Q: What does r²SCAN+rVV10 give for GaCs3Te4 (space group No. 44)?
A: The plasma frequency is 2.28 eV, the rms Fermi velocity is 4.66 ×10⁵ m/s, the resistivity times mean free path is 69.6 ×10⁻¹⁶ Ω m², the lowest plasma frequency is 0.32 eV, the highest plasma frequency is 3.91 eV and the resistivity times mean free path along best axis is 26.3 ×10⁻¹⁶ Ω m².

Q: What does r2SCAN meta-GGA give for CoCa3C4 (space group No. 12)?
A: The plasma frequency is 2.31 eV, the rms Fermi velocity is 4.35 ×10⁵ m/s, the resistivity times mean free path is 40.7 ×10⁻¹⁶ Ω m², the lowest plasma frequency is 0.87 eV, the highest plasma frequency is 3.33 eV and the resistivity times mean free path along best axis is 19.7 ×10⁻¹⁶ Ω m².

Q: What does r²SCAN+rVV10 give for La2SiAs (space group No. 63)?
A: The plasma frequency is 2.33 eV, the rms Fermi velocity is 3.59 ×10⁵ m/s, the resistivity times mean free path is 33.8 ×10⁻¹⁶ Ω m², the lowest plasma frequency is 1.71 eV, the highest plasma frequency is 2.98 eV and the resistivity times mean free path along best axis is 21.0 ×10⁻¹⁶ Ω m².

Q: What does r2SCAN meta-GGA give for Al2In5Zr4 (space group No. 10)?
A: The plasma frequency is 2.68 eV, the rms Fermi velocity is 3.38 ×10⁵ m/s, the resistivity times mean free path is 25.9 ×10⁻¹⁶ Ω m², the lowest plasma frequency is 1.77 eV, the highest plasma frequency is 3.37 eV and the resistivity times mean free path along best axis is 18.4 ×10⁻¹⁶ Ω m².

Task: estimate the r²SCAN+rVV10 result for V2CoS6 (space group No. 12).
Answer: plasma frequency 1.92 eV, rms Fermi velocity 4.35 ×10⁵ m/s, resistivity times mean free path 61.9 ×10⁻¹⁶ Ω m², lowest plasma frequency 0.19 eV, highest plasma frequency 3.28 eV and resistivity times mean free path along best axis 21.6 ×10⁻¹⁶ Ω m²

Q: What does r2SCAN meta-GGA give for RhTaHf2 (space group No. 123)?
A: The plasma frequency is 4.76 eV, the rms Fermi velocity is 4.82 ×10⁵ m/s, the resistivity times mean free path is 11.2 ×10⁻¹⁶ Ω m², the lowest plasma frequency is 2.98 eV, the highest plasma frequency is 5.43 eV and the resistivity times mean free path along best axis is 8.81 ×10⁻¹⁶ Ω m².

Q: What does r2SCAN meta-GGA give for Al4Ag9Mg2 (space group No. 164)?
A: The plasma frequency is 7.30 eV, the rms Fermi velocity is 12.0 ×10⁵ m/s, the resistivity times mean free path is 11.4 ×10⁻¹⁶ Ω m², the lowest plasma frequency is 6.93 eV, the highest plasma frequency is 7.48 eV and the resistivity times mean free path along best axis is 10.9 ×10⁻¹⁶ Ω m².

Q: What does r2SCAN meta-GGA give for Ba6Rh2Au (space group C2/m)?
A: The plasma frequency is 1.89 eV, the rms Fermi velocity is 2.82 ×10⁵ m/s, the resistivity times mean free path is 41.7 ×10⁻¹⁶ Ω m², the lowest plasma frequency is 1.68 eV, the highest plasma frequency is 2.10 eV and the resistivity times mean free path along best axis is 33.6 ×10⁻¹⁶ Ω m².

Q: What does r2SCAN meta-GGA give for Y2GeS (space group I41/amd)?
A: The plasma frequency is 1.94 eV, the rms Fermi velocity is 5.12 ×10⁵ m/s, the resistivity times mean free path is 69.6 ×10⁻¹⁶ Ω m², the lowest plasma frequency is 1.92 eV, the highest plasma frequency is 2.00 eV and the resistivity times mean free path along best axis is 65.5 ×10⁻¹⁶ Ω m².

Task: estimate the r2SCAN meta-GGA result for Ir6ZrMg5 (space group No. 65).
Answer: plasma frequency 6.57 eV, rms Fermi velocity 8.32 ×10⁵ m/s, resistivity times mean free path 9.86 ×10⁻¹⁶ Ω m², lowest plasma frequency 6.31 eV, highest plasma frequency 6.86 eV and resistivity times mean free path along best axis 9.12 ×10⁻¹⁶ Ω m²

Q: What does r2SCAN meta-GGA give for Pd4Ca3Si4 (space group No. 217)?
A: The plasma frequency is 3.80 eV, the rms Fermi velocity is 5.04 ×10⁵ m/s and the resistivity times mean free path is 18.0 ×10⁻¹⁶ Ω m².

Task: estimate the r2SCAN meta-GGA result for Mn2NiGe2 (space group Pmc21).
Answer: plasma frequency 2.41 eV, rms Fermi velocity 2.47 ×10⁵ m/s, resistivity times mean free path 23.6 ×10⁻¹⁶ Ω m², lowest plasma frequency 1.93 eV, highest plasma frequency 3.12 eV and resistivity times mean free path along best axis 15.4 ×10⁻¹⁶ Ω m²

Task: estimate the r2SCAN meta-GGA result for Zr2Pd3Zn (space group P4mm).
Answer: plasma frequency 3.53 eV, rms Fermi velocity 4.05 ×10⁵ m/s, resistivity times mean free path 17.9 ×10⁻¹⁶ Ω m², lowest plasma frequency 2.87 eV, highest plasma frequency 3.82 eV and resistivity times mean free path along best axis 15.6 ×10⁻¹⁶ Ω m²

Q: What does r2SCAN meta-GGA give for Sr3Al3Ge2 (space group Cmcm)?
A: The plasma frequency is 2.39 eV, the rms Fermi velocity is 4.10 ×10⁵ m/s, the resistivity times mean free path is 40.2 ×10⁻¹⁶ Ω m², the lowest plasma frequency is 1.23 eV, the highest plasma frequency is 3.34 eV and the resistivity times mean free path along best axis is 22.4 ×10⁻¹⁶ Ω m².

Task: estimate the r²SCAN+rVV10 result for lanthanum antimonide (space group No. 123).
Answer: plasma frequency 3.56 eV, rms Fermi velocity 7.06 ×10⁵ m/s, resistivity times mean free path 29.3 ×10⁻¹⁶ Ω m², lowest plasma frequency 2.33 eV, highest plasma frequency 5.22 eV and resistivity times mean free path along best axis 15.1 ×10⁻¹⁶ Ω m²

Task: estimate the r2SCAN meta-GGA result for SrLaAgIn (space group F-43m).
Answer: plasma frequency 3.97 eV, rms Fermi velocity 4.72 ×10⁵ m/s and resistivity times mean free path 16.8 ×10⁻¹⁶ Ω m²

Q: What does r2SCAN meta-GGA give for RuCeSi (space group No. 129)?
A: The plasma frequency is 2.88 eV, the rms Fermi velocity is 2.55 ×10⁵ m/s, the resistivity times mean free path is 16.6 ×10⁻¹⁶ Ω m², the lowest plasma frequency is 2.83 eV, the highest plasma frequency is 2.97 eV and the resistivity times mean free path along best axis is 16.3 ×10⁻¹⁶ Ω m².

Q: What does r2SCAN meta-GGA give for PtPd2Ni4 (space group No. 65)?
A: The plasma frequency is 5.91 eV, the rms Fermi velocity is 4.55 ×10⁵ m/s, the resistivity times mean free path is 7.94 ×10⁻¹⁶ Ω m², the lowest plasma frequency is 4.78 eV, the highest plasma frequency is 6.44 eV and the resistivity times mean free path along best axis is 6.42 ×10⁻¹⁶ Ω m².

Q: What does r2SCAN meta-GGA give for MgAuZn (space group P63/mmc)?
A: The plasma frequency is 7.73 eV, the rms Fermi velocity is 12.1 ×10⁵ m/s, the resistivity times mean free path is 10.3 ×10⁻¹⁶ Ω m², the lowest plasma frequency is 6.98 eV, the highest plasma frequency is 8.08 eV and the resistivity times mean free path along best axis is 9.51 ×10⁻¹⁶ Ω m².

Task: estimate the r2SCAN meta-GGA result for PdZn2In (space group Cmcm).
Answer: plasma frequency 6.87 eV, rms Fermi velocity 10.1 ×10⁵ m/s, resistivity times mean free path 11.3 ×10⁻¹⁶ Ω m², lowest plasma frequency 5.99 eV, highest plasma frequency 7.75 eV and resistivity times mean free path along best axis 9.90 ×10⁻¹⁶ Ω m²

Q: What does r²SCAN+rVV10 give for CrV3Se8 (space group R-3m)?
A: The plasma frequency is 2.26 eV, the rms Fermi velocity is 2.63 ×10⁵ m/s, the resistivity times mean free path is 31.7 ×10⁻¹⁶ Ω m², the lowest plasma frequency is 0.79 eV, the highest plasma frequency is 2.71 eV and the resistivity times mean free path along best axis is 22.9 ×10⁻¹⁶ Ω m².

Q: What does r2SCAN meta-GGA give for Zn5CuTi2 (space group No. 139)?
A: The plasma frequency is 5.76 eV, the rms Fermi velocity is 7.21 ×10⁵ m/s, the resistivity times mean free path is 11.4 ×10⁻¹⁶ Ω m², the lowest plasma frequency is 5.21 eV, the highest plasma frequency is 6.02 eV and the resistivity times mean free path along best axis is 10.6 ×10⁻¹⁶ Ω m².

Q: What does r2SCAN meta-GGA give for Ni4Mn (space group No. 71)?
A: The plasma frequency is 6.07 eV, the rms Fermi velocity is 4.83 ×10⁵ m/s, the resistivity times mean free path is 8.48 ×10⁻¹⁶ Ω m², the lowest plasma frequency is 5.55 eV, the highest plasma frequency is 6.64 eV and the resistivity times mean free path along best axis is 6.12 ×10⁻¹⁶ Ω m².

Q: What does r2SCAN meta-GGA give for Pt2IrRh2Ni2 (space group No. 12)?
A: The plasma frequency is 4.41 eV, the rms Fermi velocity is 2.85 ×10⁵ m/s, the resistivity times mean free path is 8.25 ×10⁻¹⁶ Ω m², the lowest plasma frequency is 3.84 eV, the highest plasma frequency is 4.71 eV and the resistivity times mean free path along best axis is 7.24 ×10⁻¹⁶ Ω m².